Computed values

compound & symmetry & method & result \\
\hline
BiSI (bismuth sulfoiodide) & P3m1 & r2SCAN+D4 & conduction-band density of states effective mass 1.82 m_e; minimum CB to CB+1 separation ΔE_min around the CBM 0.68 eV; electron effective mass in the lightest direction 1.28 m_e; largest principal value of the conduction-band effective mass tensor 2.13 m_e; interband spacing to the next-higher band at the electron band edge 0.71 eV; valence-band DOS effective mass 6.16 m_e \\
LiCu₃Zn₂ & P3̄m1 & PET-OMAD, quasi-harmonic to first order, on a structure that the potential relaxed and DFT didn't & mean linear thermal expansivity at 300 K calculated with a machine-learned force field (MLFF) 22.9 ×10⁻⁶ K⁻¹; axial thermal expansivity along a at T = 300 K using a machine-learned force field 24.0 ×10⁻⁶ K⁻¹; MLIP-predicted axial thermal expansion coefficient α_b at 300 K 24.0 ×10⁻⁶ K⁻¹; coefficient of linear thermal expansion parallel to c at 300 K (machine learning force field) 20.7 ×10⁻⁶ K⁻¹ \\